AsSeBr [P2<sub>1</sub>/m, monoclinic] by rVV10 -> cell volume V (6 atoms) 163.5 Å³
VLi<sub>6</sub>PO<sub>8</sub> [Pm, monoclinic] by DFT (PBEsol) -> unit cell volume 161.1 Å³, number of formula units Z 1